According to r2SCAN, vanadium monoxide (VO) (space group C2/m, #12) has a density of 5.70 g/cm³, an energy above competing phases of 37 meV/atom and a cohesive energy of 5.96 eV/atom. When VO (Fm-3m) is measured, the density is 5.758 g/cm³ and the cohesive energy is 1195 kJ/mol (heats of formation).

According to r2SCAN, Li6NI2Cl (space group Fm-3m, #225) has a density of 3.08 g/cm³, an energy above competing phases of 18 meV/atom and a cohesive energy of 2.96 eV/atom.

According to r²SCAN+rVV10, β-zirconium nitride iodide has a density of 6.10 g/cm³ and a cohesive energy of 5.73 eV/atom. Experimentally, ZrNI (FeOCl type, Pmmn) has a density of 5.31 g/cm³ (X-ray density, X-ray powder diffraction).

According to r²SCAN+rVV10, the cesium magnesium bromide Cs2MgBr4 (space group Pnma, #62) has a density of 3.79 g/cm³, an energy above competing phases of 25 meV/atom and a cohesive energy of 3.25 eV/atom.

At the r2SCAN level, intermetallic ScZnAl (space group P-62m, #189) shows a density of 4.26 g/cm³, a cohesive energy of 3.46 eV/atom and a states at Fermi level of 0.22 per eV per atom.

At the PBE level, intermetallic Ba3Pb5 (space group Cmcm, #63) shows a density of 7.92 g/cm³, an energy above competing phases of -17 meV/atom, a cohesive energy of 3.07 eV/atom and a states at Fermi level of 0.55 per eV per atom. As measured, it has a density of 8.39 g/cm³ (Pu3Pd5 type, X-ray diffraction).

According to r²SCAN+U, BaFeBO4 (space group P6_3, #173) has a density of 4.74 g/cm³ and an energy above competing phases of 58 meV/atom.

According to r2SCAN, intermetallic ZrMnPt2 (space group Fm-3m, #225) has a density of 13.06 g/cm³, an energy above competing phases of 94 meV/atom, a cohesive energy of 5.96 eV/atom and a states at Fermi level of 0.58 per eV per atom.